Computed values

Task: estimate the HSE06 with spin-orbit coupling where it matters, at 300 K result for ordered In0.5Ga0.5P in Pmc21, no. 26.
Answer: density-of-states mass of the holes in HSE06 0.54 mₑ